Simulation summary

Mn₃N (P6₃22) by rMS-RPBEl (remark: not the ground state) -> volume 11.3 Å³ per atom